Calculated properties

KNaTiGeO5 (P1) was studied in r²SCAN, where its volume of the conventional unit cell (9 atoms) equals 161.5 Å³.